Computed values

Q: What does BEEF-vdW give for AgCu4Al3(11-20) [#156] (5.5 Å film) (remark: doubtful: it includes the strain energy of another functional's geometry)?
A: The surface energy per unit area is 1.12 J/m².

Q: What does GGA-PBEsol give for Na5InO4(010) [#59] (15.2 Å film)?
A: The CBM depth below vacuum is 2.19 eV.

Q: What does r²SCAN give for Y3AgZn2 [#123]?
A: The incompressibility is 67 GPa.

Q: What does r²SCAN+rVV10 give for Ba2YGeSe5 [#36]?
A: The E_form is -1.80 eV atom⁻¹.

Q: What does r²SCAN + SOC give for positive charge carriers (holes) in BaLa2PtO5 [#127]?
A: The thermoelectric power at 600 K and a carrier density of 1e+18 cm⁻³ is 762 μV K⁻¹, the thermoelectric power at 600 K and a carrier density of 1e+19 cm⁻³ is 564 μV K⁻¹, the thermoelectric power at 600 K and a carrier density of 1e+20 cm⁻³ is 366 μV K⁻¹ and the thermoelectric power at 600 K and a carrier density of 1e+21 cm⁻³ is 177 μV K⁻¹.

Q: What does a learned potential give for amorphous Si0.64Mg0.24Al0.12O1.7?
A: The ρ_mass is 2.420 g/cm³, the number density of atoms is 72.540 atoms/nm³ and the mean cationic coordination number is 4.183.

Task: estimate the r²SCAN result for UNi4In [#216].
Answer: R(450 nm) 53 %, R(550 nm) 51 %, R(633 nm) 51 % and R(650 nm) 51 %

Task: estimate the GGA-PBEsol result for V7Cr6 [R-3m] (+1.5% biaxial strain in the (0001) plane).
Answer: calculated band gap Eg 0.00 eV